First-principles data

Task: estimate the r2SCAN result for tetragonal La2MoO6 in I4_1/acd (absolute temperature 300 K).
Answer: median free path (heat carriers) 11 nm, median speed (heat carriers) 2.6 km/s and median lifetime (heat carriers) 5.1 ps

Q: What does r2SCAN give for orthorhombic ScSbO4 in Cmmm (absolute temperature 600 K)?
A: The median free path (heat carriers) is 25 nm, the median speed (heat carriers) is 4.2 km/s and the median lifetime (heat carriers) is 5.9 ps.

Q: What does r2SCAN+rVV10 give for tetragonal ordered Sr0.5Ca0.5Te in P4/mmm (absolute temperature 600 K)?
A: The median free path (heat carriers) is 13 nm, the median speed (heat carriers) is 1.9 km/s and the median lifetime (heat carriers) is 6.2 ps.

Task: estimate the r2SCAN+rVV10 result for RbNdTe2 in R-3m (at 300 K).
Answer: median free path (heat carriers) 16 nm, median speed (heat carriers) 1.5 km/s and median lifetime (heat carriers) 10 ps

Task: estimate the r2SCAN result for BaZn(SO4)2 in P-3 (at 300 K).
Answer: median free path (heat carriers) 10 nm, median speed (heat carriers) 2.4 km/s and median lifetime (heat carriers) 3.5 ps

Q: What does r2SCAN give for Ti3NbN4 in Pm-3m (at 300 K)?
A: The median free path (heat carriers) is 150 nm, the median speed (heat carriers) is 4.2 km/s and the median lifetime (heat carriers) is 39 ps.

Task: estimate the r2SCAN result for trigonal Zn3MnS4 in P3m1 (absolute temperature 600 K).
Answer: median free path (heat carriers) 91 nm, median speed (heat carriers) 2.5 km/s and median lifetime (heat carriers) 37 ps

Task: estimate the r2SCAN result for rhombohedral Zn2GaSbO6 in R3 (absolute temperature 300 K).
Answer: median free path (heat carriers) 58 nm, median speed (heat carriers) 3.6 km/s and median lifetime (heat carriers) 13 ps

Q: What does r2SCAN+rVV10 give for rhombohedral Mn3PtS8 in R-3m (absolute temperature 600 K)?
A: The median free path (heat carriers) is 63 nm, the median speed (heat carriers) is 2.8 km/s and the median lifetime (heat carriers) is 17 ps.

Q: What does r2SCAN give for Zn2TiO4 in P4322 (at 300 K)?
A: The median free path (heat carriers) is 95 nm, the median speed (heat carriers) is 3.5 km/s and the median lifetime (heat carriers) is 26 ps.

Q: What does r2SCAN give for α-LiGaO2 (absolute temperature 300 K)?
A: The median free path (heat carriers) is 19 nm, the median speed (heat carriers) is 4.6 km/s and the median lifetime (heat carriers) is 3.9 ps.

Q: What does r2SCAN give for monoclinic Cu2(PO4)F in C2/c (absolute temperature 300 K)?
A: The median free path (heat carriers) is 1.3 nm and the median lifetime (heat carriers) is 0.74 ps.

Task: estimate the r2SCAN+U result for rhombohedral MgCrF6 in R-3 (absolute temperature 600 K).
Answer: median free path (heat carriers) 7.1 nm, median speed (heat carriers) 3.0 km/s and median lifetime (heat carriers) 2.1 ps

Q: What does r2SCAN+rVV10 give for high-temperature GeS2 (absolute temperature 300 K)?
A: The median free path (heat carriers) is 17 nm, the median speed (heat carriers) is 1.5 km/s and the median lifetime (heat carriers) is 12 ps.

Q: What does r2SCAN give for monoclinic Cu2Ga2TeS3 in C2 (absolute temperature 300 K)?
A: The median free path (heat carriers) is 190 nm, the median speed (heat carriers) is 2.6 km/s and the median lifetime (heat carriers) is 65 ps.

Task: estimate the r2SCAN result for Zn2PdO4 in P4122 (at 300 K).
Answer: median free path (heat carriers) 260 nm, median speed (heat carriers) 3.1 km/s and median lifetime (heat carriers) 63 ps

Q: What does r2SCAN give for Mo3B2 in P4/mbm (at 600 K)?
A: The median free path (heat carriers) is 32 nm, the median speed (heat carriers) is 2.6 km/s and the median lifetime (heat carriers) is 13 ps.

Task: estimate the r2SCAN result for orthorhombic Ni3B in Pnma (absolute temperature 600 K).
Answer: median free path (heat carriers) 9.5 nm, median speed (heat carriers) 3.0 km/s and median lifetime (heat carriers) 2.9 ps

Q: What does r2SCAN+U give for rhombohedral CoO in R-3m (absolute temperature 300 K)?
A: The median free path (heat carriers) is 24 nm, the median speed (heat carriers) is 3.4 km/s and the median lifetime (heat carriers) is 6.8 ps.

Task: estimate the r2SCAN+rVV10 result for gamma-InSe in R3m (absolute temperature 600 K).
Answer: median free path (heat carriers) 34 nm, median speed (heat carriers) 1.6 km/s and median lifetime (heat carriers) 19 ps

Task: estimate the r2SCAN+U result for zircon-type CeVO4 (absolute temperature 600 K).
Answer: median free path (heat carriers) 16 nm, median speed (heat carriers) 3.2 km/s and median lifetime (heat carriers) 4.3 ps

Task: estimate the r2SCAN result for tetragonal Rb2UO4 in I4/mmm (absolute temperature 300 K).
Answer: median free path (heat carriers) 8.6 nm, median speed (heat carriers) 2.4 km/s and median lifetime (heat carriers) 4.5 ps

Q: What does r2SCAN give for Cu2MgO4 in R3m (at 300 K)?
A: The median free path (heat carriers) is 76 nm, the median speed (heat carriers) is 3.7 km/s and the median lifetime (heat carriers) is 19 ps.

Task: estimate the r2SCAN result for GaAl2As3 in Cc (at 300 K).
Answer: median free path (heat carriers) 420 nm, median speed (heat carriers) 3.0 km/s and median lifetime (heat carriers) 120 ps

Q: What does r2SCAN+U give for monoclinic VAs2O7 in P2_1 (absolute temperature 300 K)?
A: The median free path (heat carriers) is 21 nm, the median speed (heat carriers) is 2.5 km/s and the median lifetime (heat carriers) is 6.9 ps.

Q: What does r2SCAN give for thortveitite (Sc2Si2O7) (absolute temperature 300 K)?
A: The median free path (heat carriers) is 45 nm, the median speed (heat carriers) is 4.2 km/s and the median lifetime (heat carriers) is 7.4 ps.

Task: estimate the r2SCAN+U result for cubic Ba2FeTaO6 in Fm-3m (absolute temperature 300 K).
Answer: median free path (heat carriers) 16 nm, median speed (heat carriers) 2.9 km/s and median lifetime (heat carriers) 7.1 ps

Q: What does r2SCAN give for trigonal CaSnWO6 in P-31c (absolute temperature 300 K)?
A: The median free path (heat carriers) is 26 nm, the median speed (heat carriers) is 2.6 km/s and the median lifetime (heat carriers) is 12 ps.

Q: What does r2SCAN give for monoclinic LaDy3S6 in P2_1/m (absolute temperature 300 K)?
A: The median free path (heat carriers) is 39 nm, the median speed (heat carriers) is 2.2 km/s and the median lifetime (heat carriers) is 19 ps.

Q: What does r2SCAN give for orthorhombic NaSi2N3 in Cmc2_1 (absolute temperature 600 K)?
A: The median free path (heat carriers) is 64 nm, the median speed (heat carriers) is 5.4 km/s and the median lifetime (heat carriers) is 9.5 ps.

Q: What does r2SCAN+rVV10 give for WMoSe4 in P-6m2 (at 600 K)?
A: The median free path (heat carriers) is 64 nm, the median speed (heat carriers) is 2.7 km/s and the median lifetime (heat carriers) is 20 ps.

Task: estimate the r2SCAN+U result for trigonal MgFeIrO6 in P-31c (absolute temperature 600 K).
Answer: median free path (heat carriers) 16 nm, median speed (heat carriers) 3.1 km/s and median lifetime (heat carriers) 3.7 ps